Calculated properties

Fe3Pd5 (Cmmm), neutral Fe monovacancy (V_Fe) / DFT (r2SCAN) / vacancy-induced change in total magnetic moment: -3.08 Bohr magnetons